Calculated properties

* Zr2IrSi2 (P4/mbm, tetragonal): r2SCAN meta-GGA temperature coefficient of resistivity at 300 K 0.38 % per K, 77 K resistivity 11 μΩ-cm, ρ_wire (8 nm, 300 K, best of three axes) 62 μΩ-cm, current-weighted MFP at 300 K 4.2 nm, Drude momentum relaxation time at 300 K 12 fs, Wiedemann–Franz estimate of κe at T = 300 K 9.4 W/m-K